ordered Ga0.25Al0.75As [Amm2] / GFN1-xTB (tight binding) / conventional cell volume (16 atoms) 355.8 Å³